Computed values

Within r²SCAN+rVV10, RbTlGa2Br8 [R-3] is found to have a barycentre of the filled part of the Ga 4s band referenced to the valence band edge E_v of -7.11 eV, a 4p-projected electron count per Ga site in the occupied bands of 1.6, a 4p-projected electron count per Br site in the occupied bands of 5.3 and a barycentre of the filled part of the Br 4p band referenced to the valence band edge E_v of -1.45 eV.